{"compound": "PrAu2In", "space_group": "Fm-3m", "system": "(100) surface, ending in 2 Au over PrIn and, on the other side, ending in PrIn over 2 Au", "method": "DFT-r2SCAN", "average surface energy of the two slab faces [J/m^2]": 1.08, "mean direction-averaged surface stress (tensile positive) [N/m]": 1.1}
{"compound": "LaPdSn", "space_group": "P-62m", "system": "(0001) surface, ending in La3Pd over Pd2Sn3 and, on the other side, ending in Pd2Sn3 over La3Pd", "method": "DFT-r2SCAN", "average surface energy of the two slab faces [J/m^2]": 1.33, "mean direction-averaged surface stress (tensile positive) [N/m]": 1.2}
{"compound": "Ba5SrMg4", "space_group": "P4/mmm", "system": "(100) surface, ending in SrMg4 over 5 Ba and, on the other side, ending in 5 Ba over SrMg4", "method": "DFT-r2SCAN", "average surface energy of the two slab faces [J/m^2]": 0.50, "mean direction-averaged surface stress (tensile positive) [N/m]": 0.3}
{"compound": "cubic Mn₄Al₁₃Si₄", "space_group": "F4̄3m, No. 216", "system": "(110) slab, MnAl₄-terminated, with Si beneath and, on the other side, Mn₂Al₅Si₂-terminated, with MnAl₄ beneath", "method": "DFT-r2SCAN", "average surface energy of the two slab faces [J/m^2]": 1.39, "mean direction-averaged surface stress (tensile positive) [N/m]": 1.1}
{"compound": "V4AlC2P", "space_group": "P-6m2", "system": "(10-10) surface, ending in Al (out of V2Al) over 2 V (out of V2P) and 2 C and, on the other side, ending in P (out of V2P) over 2 V (out of V2Al) and 2 C", "method": "DFT-r2SCAN", "average surface energy of the two slab faces [J/m^2]": 2.19, "mean direction-averaged surface stress (tensile positive) [N/m]": 2.5}
{"compound": "monoclinic Si₂Se₃S", "space_group": "Cm, No. 8", "system": "(201̄) slab, Se-terminated, with S beneath and, on the other side, Se-terminated, with Se and 2 Si beneath", "method": "r²SCAN+rVV10", "average surface energy of the two slab faces [J/m^2]": 0.12, "mean direction-averaged surface stress (tensile positive) [N/m]": 0.0}
{"compound": "DyCoGa5", "space_group": "P4/mmm", "system": "(101) surface, ending in Dy over Ga and, on the other side, ending in Ga over Ga and CoGa", "method": "DFT-r2SCAN", "average surface energy of the two slab faces [J/m^2]": 1.39, "mean direction-averaged surface stress (tensile positive) [N/m]": 1.9}
{"compound": "orthorhombic Mn₂CoIn", "space_group": "Imm2, No. 44", "system": "(011) slab, Mn-terminated, with Mn and Co beneath and, on the other side, In-terminated, with Co beneath", "method": "DFT-r2SCAN", "average surface energy of the two slab faces [J/m^2]": 1.43, "mean direction-averaged surface stress (tensile positive) [N/m]": 2.0}
{"compound": "monoclinic Ag₂In₂Se₃S", "space_group": "C2, No. 5", "system": "(001) slab, Se-terminated, with In beneath and, on the other side, Ag-terminated, with Se beneath", "method": "r²SCAN+rVV10", "average surface energy of the two slab faces [J/m^2]": 0.49, "mean direction-averaged surface stress (tensile positive) [N/m]": 0.1}
{"compound": "orthorhombic ScFe₆Ga₆", "space_group": "Immm, No. 71", "system": "(011) slab, terminated by 2 Fe, with Ga beneath and, on the other side, Ga-terminated, with Ga and Fe beneath", "method": "DFT-r2SCAN", "average surface energy of the two slab faces [J/m^2]": 1.90, "mean direction-averaged surface stress (tensile positive) [N/m]": 1.4}
{"compound": "full-Heusler Co₂MnSn", "system": "(111) slab, Co-terminated, with Sn beneath and, on the other side, Mn-terminated, with Co beneath", "method": "DFT-r2SCAN", "average surface energy of the two slab faces [J/m^2]": 2.15, "mean direction-averaged surface stress (tensile positive) [N/m]": -0.7}
{"compound": "cubic Mn₃GaN", "space_group": "Pm3̄m, No. 221", "system": "(111) slab, Mn₃Ga-terminated, with N beneath and, on the other side, N-terminated, with Mn₃Ga beneath", "method": "DFT-r2SCAN", "average surface energy of the two slab faces [J/m^2]": 1.49, "mean direction-averaged surface stress (tensile positive) [N/m]": 1.3}
{"compound": "rhombohedral K₈Na₃Tl₁₃", "space_group": "R3̄m, No. 166", "system": "(101̄1) slab, Na-terminated, with 2 K beneath and, on the other side, terminated by 2 K, with Tl beneath", "method": "DFT-r2SCAN", "average surface energy of the two slab faces [J/m^2]": 0.29, "mean direction-averaged surface stress (tensile positive) [N/m]": 0.1}
{"compound": "hexagonal CaNi₅", "space_group": "P6/mmm, No. 191", "system": "(101̄0) slab, CaNi-terminated, with Ni beneath and, on the other side, Ni-terminated, with 2 Ni beneath", "method": "DFT-r2SCAN", "average surface energy of the two slab faces [J/m^2]": 1.73, "mean direction-averaged surface stress (tensile positive) [N/m]": 1.3}
{"compound": "orthorhombic YRhGe₂", "space_group": "Immm, No. 71", "system": "(001) slab, terminated by 2 Y, with 2 Ge beneath and, on the other side, terminated by 2 Ge, with 2 Rh beneath", "method": "DFT-r2SCAN", "average surface energy of the two slab faces [J/m^2]": 1.37, "mean direction-averaged surface stress (tensile positive) [N/m]": 0.2}
{"compound": "hexagonal Zr₅CuBi₃", "space_group": "P6₃/mcm, No. 193", "system": "(0001) slab, terminated by Zr (out of Zr₂Cu), with Zr₃Bi₃ beneath and, on the other side, terminated by ZrCu (out of Zr₂Cu), with Zr₃Bi₃ beneath", "method": "DFT-r2SCAN", "average surface energy of the two slab faces [J/m^2]": 1.30, "mean direction-averaged surface stress (tensile positive) [N/m]": 1.9}
{"compound": "hexagonal YNi₆Si₄", "space_group": "P6̄m2, No. 187", "system": "(101̄0) slab, terminated by 2 Ni, with Si beneath and, on the other side, Y-terminated, with Ni beneath", "method": "DFT-r2SCAN", "average surface energy of the two slab faces [J/m^2]": 2.10, "mean direction-averaged surface stress (tensile positive) [N/m]": 0.2}
{"compound": "trigonal W₃Se₂S₄", "space_group": "P3m1, No. 156", "system": "(0001) slab, S-terminated, with W, S, S, W, S and Se beneath and, on the other side, Se-terminated, with W, Se and S beneath", "method": "r²SCAN+rVV10", "average surface energy of the two slab faces [J/m^2]": 0.13, "energy per unit area to cleave the crystal [meV/Å²]": 16.5, "mean direction-averaged surface stress (tensile positive) [N/m]": 0.0}
{"compound": "cubic La₄MgCo", "space_group": "F4̄3m, No. 216", "system": "(100) slab, terminated by 2 Mg, with La beneath and, on the other side, terminated by 2 Co, with 2 La beneath", "method": "DFT-r2SCAN", "average surface energy of the two slab faces [J/m^2]": 0.82, "mean direction-averaged surface stress (tensile positive) [N/m]": 0.3}
{"compound": "BaLuCuFeO5", "space_group": "P4mm", "system": "(103) surface, ending in O over Cu, half a plane of O and LuO and, on the other side, ending in half a plane of O over Ba, O and Fe", "method": "r²SCAN+U", "average surface energy of the two slab faces [J/m^2]": 1.03, "mean direction-averaged surface stress (tensile positive) [N/m]": 1.2}
{"compound": "Zr6Pb2O", "space_group": "P4/mnc", "system": "(101) surface, ending in O over Zr and, on the other side, ending in Zr over ZrPb", "method": "DFT-r2SCAN", "average surface energy of the two slab faces [J/m^2]": 1.24, "mean direction-averaged surface stress (tensile positive) [N/m]": 0.9}
{"compound": "ScZr2Cu3Al3", "space_group": "Amm2", "system": "(010) surface, ending in Al over Cu and, on the other side, ending in ScCuAl over Al", "method": "DFT-r2SCAN", "average surface energy of the two slab faces [J/m^2]": 1.96, "mean direction-averaged surface stress (tensile positive) [N/m]": 1.4}
{"compound": "cubic Fe₃NiN", "space_group": "Pm3̄m, No. 221", "system": "(100) slab, FeNi-terminated, with Fe₂N beneath and, on the other side, Fe₂N-terminated, with FeNi beneath", "method": "DFT-r2SCAN", "average surface energy of the two slab faces [J/m^2]": 1.80, "mean direction-averaged surface stress (tensile positive) [N/m]": 1.4}
{"compound": "tetragonal Si₃C", "space_group": "P4̄m2, No. 115", "system": "(101) slab, SiC-terminated, with Si beneath and, on the other side, Si-terminated, with Si and SiC beneath", "method": "DFT-r2SCAN", "average surface energy of the two slab faces [J/m^2]": 0.76, "mean direction-averaged surface stress (tensile positive) [N/m]": 1.1}